Computed values

| compound | symmetry | case | theory | remark | result |
|---|---|---|---|---|---|
| La3Mo4O16F | P-1 | Nb on Mo's site, site 2i at 0.31 0.09 0.01 | r2SCAN with HSE06 band edges | further charges may be stable | luminescence band width at 300 K for capture of an electron by the defect with charge 0 0.72 eV |
| BiZn2VO6 | P-1, #2 | hydrogen interstitial | r2SCAN with HSE06 band edges | - | emission FWHM at 300 K for hole capture in charge state 0 0.61 eV |
| Ba2Mg(BO3)2 | R-3m, #166 | substitutional potassium impurity at the barium site | r2SCAN with HSE06 band edges | further charges may be stable | luminescence band width at 300 K for capture of an electron by the defect with charge 0 0.71 eV |
| TiSnO4 | Cm | Sb on Sn's site, site 2a at 0.68 0 0.65 | r2SCAN with HSE06 band edges | - | emission FWHM at 300 K for hole capture in charge state 0 0.56 eV |